Calculated properties

At the r²SCAN level, La<sub>2</sub>Pt<sub>3</sub>Ga<sub>4</sub>Sn (P-4m2) shows an unscreened free-carrier plasma energy ħω_p of 4.30 eV, a minimum Drude plasma frequency over polarization directions of 2.44 eV, a lowest plasmon excitation energy of 13.77 eV, a negative of the ratio of the real to the imaginary part of the permittivity at 633 nm of 0.18, a solar absorptance α<sub>s</sub> (opaque) of 41 % and a visible light transmittance of a 10 nm film of 28 %.

At the r²SCAN level, PrPt<sub>5</sub> (P6/mmm) shows an unscreened free-carrier plasma energy ħω_p of 5.20 eV, a minimum Drude plasma frequency over polarization directions of 4.57 eV, a lowest plasmon excitation energy of 9.50 eV, a negative of the ratio of the real to the imaginary part of the permittivity at 633 nm of 0.30, a solar absorptance α<sub>s</sub> (opaque) of 34 % and a visible light transmittance of a 10 nm film of 19 %.

At the r²SCAN level, Y<sub>6</sub>SbP<sub>2</sub>S<sub>3</sub> (C2/m) shows an unscreened free-carrier plasma energy ħω_p of 3.88 eV, a minimum Drude plasma frequency over polarization directions of 3.16 eV, a lowest plasmon excitation energy of 1.68 eV, an energy width of the transparent range above the plasmon of 0.00 eV, a solar absorptance α<sub>s</sub> (opaque) of 54 % and a visible light transmittance of a 10 nm film of 69 %.

At the r²SCAN level, TaPdBa₂O₆ (Fm-3m, No. 225) shows an unscreened free-carrier plasma energy ħω_p of 2.66 eV, a lowest plasmon excitation energy of 1.35 eV, an energy width of the transparent range above the plasmon of 0.81 eV, a solar absorptance α<sub>s</sub> (opaque) of 69 %, a visible light transmittance of a 10 nm film of 83 % and an absorptive part ε<sub>2</sub> of the interband dielectric function averaged from 800 to 2500 nm of 4.7.